Calculated properties

crystal; symmetry; functional; result
TaMoNiPt; Pmmm; DFT-HSE06; conventional cell volume (4 atoms) 58.02 Å³
SrBePH; P4/nmm; DFT-r2SCAN; "unit-cell volume 127.8 Å³; number of atoms in the cell 8; volume per atom 15.97 Å³"
AlB2-type HfB2; P6/mmm, no. 191; PET-OMAD-S (machine-learned potential); conventional cell volume (3 atoms) 29.26 Å³
PuPt5; R3m, no. 160; DFT-r2SCAN; "conventional cell volume (hexagonal axes, 18 atoms) 315.5 Å³; volume per atom 17.53 Å³"
CaMg2Cd3; P4/mmm, no. 123; DFT-r2SCAN; "unit cell volume 138.2 Å³; number of atoms in the cell 6"
parascandolaite (KMgF3); -; r²SCAN-L; unit-cell volume (5 atoms) 62.95 Å³
calcite-type ScBO3; -; revPBE; "unit cell volume (hexagonal axes) 313.8 Å³; number of atoms in the cell 30"
Rh4Bi4Se3S; R3, no. 146; DFT-HSE06; "unit cell volume (hexagonal axes) 735.3 Å³; number of formula units Z 3"